Computed values

1. Hf2CSi [Pmmn, #59]: PET-OMAD-S (machine-learned potential) unit cell volume 122.7 Å³, number of atoms in the cell 8
2. AlCd2NaS4 [I-42m, #121]: DFT-r2SCAN unit cell volume (Z = 2) 384.3 Å³
3. NbGaCaSrO6 [I-4, #82]: MACE-MPA-0 (machine-learned potential) unit cell volume (20 atoms) 247.8 Å³, volume per atom 12.39 Å³
4. Al2Ni2RhCu [Amm2, #38]: DFT-PBEsol unit cell volume (12 atoms) 145.7 Å³, volume per atom 12.14 Å³
5. In3La [Pm-3m, #221]: WC unit cell volume 105.3 Å³, number of formula units Z 1
6. CuSc2Y [Cmcm, #63]: DFT-r2SCAN unit cell volume 371.0 Å³, number of atoms in the cell 16
7. Ti2Se5 [P-3m1]: r2SCAN+rVV10 unit cell volume 470.0 Å³, number of formula units Z 3, volume per atom 22.38 Å³
8. AgLa5Te4 [Immm, #71]: DFT-r2SCAN unit cell volume (Z = 2) 675.4 Å³, volume per atom 33.77 Å³